Calculated properties

Calculations on defect chalcopyrite Ga2Te4Zn (temperature: 300, bands: hse06, carriers: holes, doping: 19) with phonons at Γ and the response to a field (r²SCAN) yield a static permittivity entered in the AMSET transport calculation of 11.6 and a ħω_po of 24 meV. With phonons at Γ and the response to a field (r²SCAN), we obtain for AlN2P [No. 9] (temperature: 300, bands: hse06, carriers: holes, doping: 19) a static permittivity entered in the AMSET transport calculation of 7.5 and a ħω_po of 81 meV. Calculations on Br2PdPtS [No. 8] (temperature: 300, bands: hse06, carriers: electrons, doping: 19) with phonons at Γ and the response to a field (r²SCAN+rVV10) yield a static permittivity entered in the AMSET transport calculation of 9.6 and a ħω_po of 11 meV. Calculations on Ge2SeTe [No. 160] (temperature: 600, bands: hse06, carriers: holes, doping: 19) with phonons at Γ and the response to a field (r²SCAN+rVV10) yield a static permittivity entered in the AMSET transport calculation of 73.3 and a ħω_po of 21 meV. Calculations on NaLiCo2S4 [P-3m1] (temperature: 300, bands: hse06, carriers: holes, doping: 19) with phonons at Γ and the response to a field (r²SCAN) yield a static permittivity entered in the AMSET transport calculation of 13.4 and a ħω_po of 37 meV. Calculations on AsGa2InP2 [No. 44] (temperature: 300, carriers: holes, doping: 19) with phonons at Γ and the response to a field (r²SCAN+rVV10) yield a static permittivity entered in the AMSET transport calculation of 12.6 and a ħω_po of 40 meV. Calculations on defect chalcopyrite Ga2Se4Zn [No. 82] (temperature: 300, bands: hse06, carriers: holes, doping: 19) with phonons at Γ and the response to a field (r²SCAN) yield a static permittivity entered in the AMSET transport calculation of 9.8 and a ħω_po of 29 meV. With phonons at Γ and the response to a field (r²SCAN+rVV10), we obtain for GeP4Sn [No. 62] (temperature: 300, bands: hse06, carriers: holes, doping: 19) a static permittivity entered in the AMSET transport calculation of 10.5 and a ħω_po of 33 meV. Calculations on 3R β-CCuNS [No. 160] (temperature: 300, bands: hse06, carriers: holes, doping: 19) with phonons at Γ and the response to a field (r²SCAN) yield a static permittivity entered in the AMSET transport calculation of 5.3 and a ħω_po of 17 meV. Calculations on AlO6Sn2Ta [No. 146] (temperature: 300, carriers: holes, doping: 19) with phonons at Γ and the response to a field (r²SCAN+rVV10) yield a static permittivity entered in the AMSET transport calculation of 13.3 and a ħω_po of 62 meV. With phonons at Γ and the response to a field (r²SCAN+rVV10), we obtain for CdCsLuTe3 [No. 63] (temperature: 300, bands: hse06, carriers: electrons, doping: 19) a static permittivity entered in the AMSET transport calculation of 11.8 and a ħω_po of 15 meV. Calculations on TlRa2NbO6 [Fm-3m] (temperature: 300, carriers: electrons, doping: 19) with r2SCAN yield a static permittivity entered in the AMSET transport calculation of 38.5, a ħω_po of 58 meV and a longitudinal modulus used as AMSET input of 224 GPa. With phonons at Γ and the response to a field (r²SCAN+rVV10), we obtain for RbScTe2 [R-3m] a static permittivity entered in the AMSET transport calculation of 13.4 and a ħω_po of 24 meV. Calculations on AgCd2LuTe4 [No. 121] (temperature: 300, bands: hse06, carriers: electrons, doping: 19) with phonons at Γ and the response to a field (r²SCAN+rVV10) yield a static permittivity entered in the AMSET transport calculation of 9.6 and a ħω_po of 17 meV. With phonons at Γ and the response to a field (r²SCAN), we obtain for O2Te [No. 14] (temperature: 300, bands: hse06, carriers: holes, doping: 19) a static permittivity entered in the AMSET transport calculation of 15.7 and a ħω_po of 49 meV.